Calculated properties

NiIrBi6 [C2/m] | r2SCAN+rVV10 | volume of the unit cell (32 atoms): 889.6 Å³